Task: estimate the G₀W₀@r2SCAN, with spin-orbit coupling where it matters, at 300 K result for AlY$_{3}$O$_{6}$ in R$\bar{3}$, rhombohedral.
Answer: G0W0 hole density-of-states effective mass 5.73 m0